DFT results

α-alumina (R$\bar{3}$c), oxygen-carbon pair ($\mathrm{O_{i}}$–$\mathrm{C_{Al}}$)
functional: hybrid DFT (HSE06)
remark: some electrons of C_Al–O_i(-5) may be the host's own; C_Al–O_i(-5) may not be converged
metastable (4-/5-) level relative to the valence band maximum: 7.19 eV
metastable (4-/5-) level's depth below the conduction band minimum: 0.91 eV
metastable (5-/6-) level relative to the valence band maximum: 8.06 eV
metastable (5-/6-) level's depth below the conduction band minimum: 0.05 eV